DFT results

Formula  Symmetry  Theory  Result
KHSe3  P-1, triclinic  GGA-PBEsol  unit cell volume 254.8 Å³; number of formula units Z 2
Pt  Fm-3m  r²SCAN  unit cell volume 61.30 Å³; number of atoms in the cell 4
Cs3SF  Pm-3m, cubic  SevenNet-l3i5 (machine-learned potential)  cell volume (5 atoms) 185.2 Å³
KBaInBr6  P-31c  r2SCAN+rVV10  volume of the conventional unit cell 665.3 Å³; number of formula units Z 2; volume per atom 36.96 Å³
C29H29NO8S2  P1, triclinic  r2SCAN+rVV10  conventional cell volume (Z = 1) 674.1 Å³; volume per atom 9.770 Å³
C14 Cr2Ti  P63/mmc, hexagonal  vdW-DF3-opt2  unit-cell volume (Z = 4) 157.7 Å³; volume per atom 13.14 Å³
MgBaSO  Cmcm, orthorhombic  CHGNet 0.3.0 (machine-learned potential)  unit cell volume (Z = 4) 335.7 Å³
tetragonal caesium superoxide  -  r²SCAN  cell volume 138.5 Å³; number of atoms in the cell 6